Computed values

crystal & symmetry & system & method & CBM effective mass [mₑ] \\
\hline
TiLaNO$_{2}$ & I2$_{1}$2$_{1}$2$_{1}$ & +3% (001) biaxial strain & r2SCAN+rVV10 & 0.92 \\